Computed values

Task: estimate the r2SCAN meta-GGA result for Co2PSiY [I4mm, tetragonal].
Answer: electric field gradient Vzz at Y -3.01 ×10²¹ V/m², quadrupole asymmetry parameter for yttrium 0.00, electric field gradient Vzz at Co -2.21 ×10²¹ V/m², quadrupole asymmetry parameter for cobalt 0.15, absolute value of eQV_zz/h at the cobalt nucleus 22.5 MHz and highest NQR transition frequency for Co 4.80 MHz

Task: estimate the r2SCAN meta-GGA result for Mg2PPd8 [P4/mmm, tetragonal].
Answer: electric field gradient Vzz at Mg 0.05 ×10²¹ V/m², quadrupole asymmetry parameter for magnesium 0.00, absolute value of eQV_zz/h at the magnesium nucleus 0.259 MHz, highest NQR transition frequency for Mg 0.078 MHz, electric field gradient Vzz at P 0.69 ×10²¹ V/m² and quadrupole asymmetry parameter for phosphorus 0.00

Q: What does r²SCAN+U give for Cu2O2Tl [Imma, orthorhombic]?
A: The electric field gradient Vzz at Tl is 23.8 ×10²¹ V/m², the quadrupole asymmetry parameter for thallium is 0.71, the electric field gradient Vzz at O is 2.52 ×10²¹ V/m², the quadrupole asymmetry parameter for oxygen is 0.18, the absolute value of eQV_zz/h at the oxygen nucleus is 1.56 MHz and the highest NQR transition frequency for O is 0.464 MHz.

Q: What does r²SCAN+rVV10 give for AgI4In [I-4, tetragonal]?
A: The electric field gradient Vzz at I is 50.1 ×10²¹ V/m², the quadrupole asymmetry parameter for iodine is 0.66, the absolute value of eQV_zz/h at the iodine nucleus is 833 MHz and the highest NQR transition frequency for I is 233 MHz.

Task: estimate the r²SCAN+U result for CeCl6RbSc [C2/c, monoclinic].
Answer: electric field gradient Vzz at Rb -1.91 ×10²¹ V/m², quadrupole asymmetry parameter for rubidium 0.29, absolute value of eQV_zz/h at the rubidium nucleus 6.16 MHz, highest NQR transition frequency for Rb 3.13 MHz, electric field gradient Vzz at Sc 3.37 ×10²¹ V/m² and quadrupole asymmetry parameter for scandium 0.23

Q: What does r2SCAN meta-GGA give for Nb3PdCu [I4mm]?
A: The electric field gradient Vzz at Pd is -1.74 ×10²¹ V/m², the quadrupole asymmetry parameter for palladium is 0.00, the absolute value of eQV_zz/h at the palladium nucleus is 27.8 MHz, the highest NQR transition frequency for Pd is 8.34 MHz, the electric field gradient Vzz at Cu is -0.51 ×10²¹ V/m² and the quadrupole asymmetry parameter for copper is 0.00.

Q: What does r2SCAN meta-GGA give for NSn2Ti6 [P-3m1, trigonal]?
A: The electric field gradient Vzz at Ti is -4.37 ×10²¹ V/m², the quadrupole asymmetry parameter for titanium is 0.92, the absolute value of eQV_zz/h at the titanium nucleus is 26.1 MHz, the highest NQR transition frequency for Ti is 5.09 MHz, the electric field gradient Vzz at Sn is 0.72 ×10²¹ V/m² and the quadrupole asymmetry parameter for tin is 0.00.

Task: estimate the r2SCAN meta-GGA result for NbPd6Cu [P4/mmm].
Answer: electric field gradient Vzz at Nb -3.97 ×10²¹ V/m², quadrupole asymmetry parameter for niobium 0.00, absolute value of eQV_zz/h at the niobium nucleus 30.7 MHz, highest NQR transition frequency for Nb 5.12 MHz, electric field gradient Vzz at Cu 0.83 ×10²¹ V/m² and quadrupole asymmetry parameter for copper 0.00

Task: estimate the r2SCAN meta-GGA result for Ca2ZrTiAs4 [P2/m].
Answer: electric field gradient Vzz at Zr -2.39 ×10²¹ V/m², quadrupole asymmetry parameter for zirconium 0.16, absolute value of eQV_zz/h at the zirconium nucleus 10.2 MHz, highest NQR transition frequency for Zr 3.04 MHz, electric field gradient Vzz at Ti -1.24 ×10²¹ V/m² and quadrupole asymmetry parameter for titanium 0.03

Q: What does r²SCAN+rVV10 give for CdPb2O2At2 [C2/m]?
A: The electric field gradient Vzz at Cd is -19.2 ×10²¹ V/m², the quadrupole asymmetry parameter for cadmium is 0.20, the electric field gradient Vzz at Pb is -30.8 ×10²¹ V/m², the quadrupole asymmetry parameter for lead is 0.68, the electric field gradient Vzz at O is -1.74 ×10²¹ V/m² and the quadrupole asymmetry parameter for oxygen is 0.96.

Task: estimate the r²SCAN+rVV10 result for Cs4NaCe3Se8 [R-3m].
Answer: electric field gradient Vzz at Na 0.29 ×10²¹ V/m², quadrupole asymmetry parameter for sodium 0.00, absolute value of eQV_zz/h at the sodium nucleus 0.718 MHz and highest NQR transition frequency for Na 0.359 MHz

Q: What does r²SCAN+rVV10 give for ordered K0.5Li0.5YSe2 [Cmcm, orthorhombic]?
A: The electric field gradient Vzz at K is 0.88 ×10²¹ V/m², the quadrupole asymmetry parameter for potassium is 0.00, the absolute value of eQV_zz/h at the potassium nucleus is 1.29 MHz, the highest NQR transition frequency for K is 0.645 MHz, the electric field gradient Vzz at Li is -0.064 ×10²¹ V/m² and the quadrupole asymmetry parameter for lithium is 0.83.

Task: estimate the r2SCAN meta-GGA result for FePd5Zn2 [Pbam, orthorhombic].
Answer: electric field gradient Vzz at Fe 3.72 ×10²¹ V/m², quadrupole asymmetry parameter for iron 0.58, electric field gradient Vzz at Zn -1.37 ×10²¹ V/m², quadrupole asymmetry parameter for zinc 0.97, absolute value of eQV_zz/h at the zinc nucleus 4.03 MHz and highest NQR transition frequency for Zn 1.07 MHz

Task: estimate the r2SCAN meta-GGA result for Ba4O8RhSb [Cmmm, orthorhombic].
Answer: electric field gradient Vzz at Rh -12.4 ×10²¹ V/m², quadrupole asymmetry parameter for rhodium 0.01, electric field gradient Vzz at Sb -10.7 ×10²¹ V/m², quadrupole asymmetry parameter for antimony 0.02, absolute value of eQV_zz/h at the antimony nucleus 140 MHz and highest NQR transition frequency for Sb 42.1 MHz

Q: What does r²SCAN+rVV10 give for Ba2GeK4P4 [Cc, monoclinic]?
A: The electric field gradient Vzz at Ge is -2.21 ×10²¹ V/m², the quadrupole asymmetry parameter for germanium is 0.70, the absolute value of eQV_zz/h at the germanium nucleus is 10.5 MHz and the highest NQR transition frequency for Ge is 1.68 MHz.

Task: estimate the r2SCAN meta-GGA result for CrIr5Ti6 [Cmmm, orthorhombic].
Answer: electric field gradient Vzz at Cr 2.84 ×10²¹ V/m², quadrupole asymmetry parameter for chromium 0.10, absolute value of eQV_zz/h at the chromium nucleus 10.3 MHz and highest NQR transition frequency for Cr 5.16 MHz

Q: What does r2SCAN meta-GGA give for Ir4Sb3Sr2Zn [P-4m2, tetragonal]?
A: The electric field gradient Vzz at Sr is 1.96 ×10²¹ V/m², the quadrupole asymmetry parameter for strontium is 0.29, the absolute value of eQV_zz/h at the strontium nucleus is 14.5 MHz, the highest NQR transition frequency for Sr is 2.40 MHz, the electric field gradient Vzz at Zn is 1.25 ×10²¹ V/m² and the quadrupole asymmetry parameter for zinc is 0.00.

Task: estimate the r²SCAN+rVV10 result for Sn2SbTe [I41/amd].
Answer: electric field gradient Vzz at Sn -8.03 ×10²¹ V/m², quadrupole asymmetry parameter for tin 0.77, electric field gradient Vzz at Sb -9.54 ×10²¹ V/m², quadrupole asymmetry parameter for antimony 0.00, absolute value of eQV_zz/h at the antimony nucleus 125 MHz and highest NQR transition frequency for Sb 37.6 MHz

Q: What does r2SCAN meta-GGA give for CMg2NTi4 [P-3m1, trigonal]?
A: The electric field gradient Vzz at Mg is -2.07 ×10²¹ V/m², the quadrupole asymmetry parameter for magnesium is 0.00, the absolute value of eQV_zz/h at the magnesium nucleus is 9.95 MHz, the highest NQR transition frequency for Mg is 2.98 MHz, the electric field gradient Vzz at C is 0.27 ×10²¹ V/m² and the quadrupole asymmetry parameter for carbon is 0.00.

Task: estimate the r²SCAN+rVV10 result for Br6CsCuTc [P312, trigonal].
Answer: electric field gradient Vzz at Cs -7.45 ×10²¹ V/m², quadrupole asymmetry parameter for cesium 0.01, absolute value of eQV_zz/h at the cesium nucleus 0.618 MHz, highest NQR transition frequency for Cs 0.132 MHz, electric field gradient Vzz at Cu 0.90 ×10²¹ V/m² and quadrupole asymmetry parameter for copper 0.01

Task: estimate the r²SCAN+rVV10 result for K3PrBi2Se6 [C2/m].
Answer: electric field gradient Vzz at Bi -2.26 ×10²¹ V/m², quadrupole asymmetry parameter for bismuth 0.00, absolute value of eQV_zz/h at the bismuth nucleus 23.0 MHz and highest NQR transition frequency for Bi 3.84 MHz

Q: What does r2SCAN meta-GGA give for CoIn3Y4 [P4/mmm, tetragonal]?
A: The electric field gradient Vzz at Co is 2.85 ×10²¹ V/m², the quadrupole asymmetry parameter for cobalt is 0.00, the absolute value of eQV_zz/h at the cobalt nucleus is 29.0 MHz and the highest NQR transition frequency for Co is 6.21 MHz.

Q: What does r²SCAN+rVV10 give for CsTmZnSe3 [Cmcm]?
A: The electric field gradient Vzz at Cs is 6.24 ×10²¹ V/m², the quadrupole asymmetry parameter for cesium is 0.40, the absolute value of eQV_zz/h at the cesium nucleus is 0.518 MHz, the highest NQR transition frequency for Cs is 0.109 MHz, the electric field gradient Vzz at Zn is -3.66 ×10²¹ V/m² and the quadrupole asymmetry parameter for zinc is 0.21.

Q: What does r2SCAN meta-GGA give for Au5Mg2Zn [Pbam, orthorhombic]?
A: The electric field gradient Vzz at Mg is 0.23 ×10²¹ V/m², the quadrupole asymmetry parameter for magnesium is 0.53, the absolute value of eQV_zz/h at the magnesium nucleus is 1.12 MHz, the highest NQR transition frequency for Mg is 0.319 MHz, the electric field gradient Vzz at Zn is 2.58 ×10²¹ V/m² and the quadrupole asymmetry parameter for zinc is 0.66.

Task: estimate the r²SCAN+rVV10 result for C8H9ClN4O [P-1].
Answer: electric field gradient Vzz at O 14.4 ×10²¹ V/m², quadrupole asymmetry parameter for oxygen 0.50, absolute value of eQV_zz/h at the oxygen nucleus 8.90 MHz, highest NQR transition frequency for O 2.56 MHz, electric field gradient Vzz at Cl -3.84 ×10²¹ V/m² and quadrupole asymmetry parameter for chlorine 0.44

Task: estimate the r2SCAN meta-GGA result for Al5CuPt6 [Immm, orthorhombic].
Answer: electric field gradient Vzz at Cu -3.13 ×10²¹ V/m², quadrupole asymmetry parameter for copper 0.29, absolute value of eQV_zz/h at the copper nucleus 16.7 MHz and highest NQR transition frequency for Cu 8.44 MHz

Q: What does r2SCAN meta-GGA give for MgOY2Zr [P4/mmm, tetragonal]?
A: The electric field gradient Vzz at Zr is -6.81 ×10²¹ V/m², the quadrupole asymmetry parameter for zirconium is 0.00, the absolute value of eQV_zz/h at the zirconium nucleus is 29.0 MHz, the highest NQR transition frequency for Zr is 8.70 MHz, the electric field gradient Vzz at O is 0.05 ×10²¹ V/m² and the quadrupole asymmetry parameter for oxygen is 0.00.

Task: estimate the r²SCAN+rVV10 result for La6P2SbTe3 [C2/m, monoclinic].
Answer: electric field gradient Vzz at Sb 2.42 ×10²¹ V/m², quadrupole asymmetry parameter for antimony 0.22, absolute value of eQV_zz/h at the antimony nucleus 31.8 MHz, highest NQR transition frequency for Sb 9.45 MHz, electric field gradient Vzz at P -0.46 ×10²¹ V/m² and quadrupole asymmetry parameter for phosphorus 0.84

Task: estimate the r2SCAN meta-GGA result for GaLiPdPt [I-4m2, tetragonal].
Answer: electric field gradient Vzz at Li -0.04 ×10²¹ V/m², quadrupole asymmetry parameter for lithium 0.00, absolute value of eQV_zz/h at the lithium nucleus 0.041 MHz, highest NQR transition frequency for Li 0.020 MHz, electric field gradient Vzz at Pd 4.76 ×10²¹ V/m² and quadrupole asymmetry parameter for palladium 0.00

Task: estimate the r2SCAN meta-GGA result for Cu6SnSi [Pmm2].
Answer: electric field gradient Vzz at Sn 2.40 ×10²¹ V/m², quadrupole asymmetry parameter for tin 0.02, electric field gradient Vzz at Si 1.41 ×10²¹ V/m² and quadrupole asymmetry parameter for silicon 0.84

Task: estimate the r2SCAN meta-GGA result for O8Rh3Sr2 [C2/m, monoclinic].
Answer: electric field gradient Vzz at Sr -6.68 ×10²¹ V/m², quadrupole asymmetry parameter for strontium 0.45, absolute value of eQV_zz/h at the strontium nucleus 49.3 MHz and highest NQR transition frequency for Sr 8.08 MHz

Q: What does r²SCAN+rVV10 give for ClH2K3 [P-3m1, trigonal]?
A: The electric field gradient Vzz at H is -0.013 ×10²¹ V/m², the quadrupole asymmetry parameter for hydrogen is 0.00, the absolute value of eQV_zz/h at the hydrogen nucleus is 0.0009 MHz, the highest NQR transition frequency for H is 0.0007 MHz, the electric field gradient Vzz at Cl is 1.38 ×10²¹ V/m² and the quadrupole asymmetry parameter for chlorine is 0.00.